compound, space group, case, expt., theory, remark, result
CMo2NRe2, P-6m2, -, -, r2SCAN meta-GGA, -, density 13.93 g/cm³; energy relative to competing phases 35 meV per atom; cohesive energy of the solid 6.68 eV atom⁻¹; electronic DOS g(E_F) 0.38 per eV per atom
NiO8Ru2Tl, C2/m, -, -, r2SCAN+U, -, absolute local spin moment on Ni including SOC 1.58 μB; absolute local spin moment on Ru including SOC 0.55 μB; net spin moment with SOC 0.99 μB per formula unit
Sc2Y, I4/mmm, -, -, DFT (PBEsol), -, volume 26 Å^3/atom
Ag3Pd4, I4/mmm, -, -, r2SCAN meta-GGA, -, perceptual lightness L* 83; CIELAB red-green coordinate a* 0.00; CIE 1976 b* coordinate 5; CIELAB chroma C* 5
Mg2NOSc6, Fm-3m, -, -, DFT (PBEsol), -, volume 18 Å^3/atom
AlSi3C3N, P3m1, Mg on Al's site, -, "r2SCAN, against HSE06's band edges", -, acceptor ionization energy ΔE_A from the valence band edge 0.59 eV; distance of the deepest charge transition level from the closer band edge 0.59 eV; defect emission peak energy 2.14 eV; defect capture barrier E_b (classical) 2.69 eV
AgBr6InSn2, R3, -, -, r2SCAN+rVV10, -, Sn–Br nearest-neighbor distance 2.76 Å; Ag–Br nearest-neighbor distance 2.86 Å; In–Br nearest-neighbor distance 3.14 Å
BaLaO2, I41/amd, -, -, r2SCAN meta-GGA, -, "smallest principal value of ħω_p 4.47 eV; second-highest principal plasma energy divided by the highest 1; solar absorptance of a flat surface 40 %; T_vis (daylight, 10 nm thick film) 86 %; localised surface plasmon Q factor (−ε_1/ε_2) for 633 nm light 1.35; reflectance (633 nm) 53 %"
Ag5AuZn2, Pbam, -, -, r2SCAN meta-GGA, -, "bare plasma frequency ω_pl 6.95 eV; root mean square (RMS) electron velocity on the Fermi surface 10.9 ×10⁵ m/s; electrical resistivity times electron MFP 11.6 ×10⁻¹⁶ Ω m²; smallest principal plasma frequency 6.80 eV; ω_p,max 7.13 eV; ρ × λ (best axis) 11.2 ×10⁻¹⁶ Ω m²"
Cl (chlorine), P21/c, pressure: 1.5 GPa, -, HSE06+D3, -, calculated bandgap energy 4.2 eV
BaPt2GeSb, P21/m, -, -, r2SCAN meta-GGA, -, C55 46.7 GPa; C66 13.8 GPa; C35 2.8 GPa
Sc2Co3Ga, R-3m, +1% uniaxial strain along [1-100], -, DFT (PBEsol), -, "D(E) averaged from about 0.2 eV below to about 0.2 eV above E_F 1.196 states/eV per atom; strain energy 0.794 meV per atom; uniaxial stress (+ tensile, − compressive) 1.915 GPa"
AuNa3Se2, R-3c, -, -, ωB97X, -, calculated bandgap energy 7.4 eV
In4Ti2Y, I4/mmm, -, -, r2SCAN meta-GGA, -, formation energy from the elements -0.4 eV atom⁻¹
Mg2Be3(PO4)3(OH)·6H2O, P63, -, -, r2SCAN meta-GGA, -, compression modulus 61 GPa
C12H11N5O2S, P-1, -, -, r2SCAN+rVV10, -, formation energy from the elements -0.1 eV atom⁻¹
Nb4GaSb2, I4/mcm, -, -, r2SCAN meta-GGA, -, Nb 4d PDOS at E_F (states/eV/Nb atom) 0.47; Ga 4s PDOS at E_F (states/eV/Ga atom) 0.004; Ga 4p PDOS at E_F (states/eV/Ga atom) 0.037; Sb 5s PDOS at E_F (states/eV/Sb atom) 0.009; Sb 5p PDOS at E_F (states/eV/Sb atom) 0.13
Sb2S3, P-1, "Sb on S's site, site 2i at 0.28 0.43 0.61, in the growth that favours it most", -, r2SCAN+rVV10 with HSE06 band edges, -, defect formation energy at the valence band maximum (q = +3) -1.00 eV; defect formation energy at the valence band maximum (q = +2) -0.23 eV; defect formation energy at the valence band maximum (q = +1) -0.14 eV; defect formation energy at the valence band maximum (q = 0) 1.11 eV; defect formation energy at the valence band maximum (q = -1) 2.40 eV
InSr2Zn, P4/mmm, -, -, r2SCAN meta-GGA, -, unscreened free-carrier plasma energy ħω_p 3.67 eV; minimum unscreened plasma energy over polarizations 2.93 eV; lowest plasmon energy ħω_pl 10.10 eV; localised surface plasmon Q factor (−ε_1/ε_2) for 633 nm light 0.56; solar absorptance of an opaque sample 33 %; visible transmittance T_vis at a film thickness of 10 nm 37 %
Al6NiZn2, P-62m, -, -, r2SCAN meta-GGA, -, "bare plasma frequency ω_pl 7.15 eV; root mean square (RMS) electron velocity on the Fermi surface 10.9 ×10⁵ m/s; electrical resistivity times electron MFP 11.1 ×10⁻¹⁶ Ω m²; smallest principal plasma frequency 5.69 eV; ω_p,max 9.40 eV; ρ × λ (best axis) 6.87 ×10⁻¹⁶ Ω m²"
BaCu2GeSe4, I222, -, "BaCu2GeSe4 (trigonal, P31): band gap = 1.88 eV (single crystal)", r2SCAN meta-GGA, -, r2SCAN band gap without spin-orbit coupling 0.29 eV
BaCl6CrCs, P312, -, -, HSE06 hybrid DFT, -, calculated bandgap energy 4.3 eV
BCrTa, Pnma, -, -, r2SCAN meta-GGA, "metallic, and in good metals electrons carry most of the heat", Pugh's ratio B/G 1.51; longitudinal sound velocity 6.80 km/s; shear sound velocity 4.03 km/s; Debye velocity 4.47 km/s; Debye characteristic temperature 592 K; amorphous limit of the lattice thermal conductivity 1.6 W/(m·K)
AuGaK2, R3m, -, -, r2SCAN+rVV10, -, "spin polarization P of the electric current (P < 0 for minority spin) 0.00 %; root-mean-square Fermi speed ⟨v_F²⟩^(1/2) 7.62 10⁵ m/s; lowest plasma frequency ω_p along any direction 3.10 eV; ρλ 17.0 10⁻¹⁶ Ω m²; resistivity × electron MFP, best axis 13.8 10⁻¹⁶ Ω m²; ρλ along the worst axis 31.4 10⁻¹⁶ Ω m²"